First-principles data

## Cs2W2O7 in Cmce
r2SCAN+U+rVV10 results
unit cell volume (88 atoms): 1771 Å³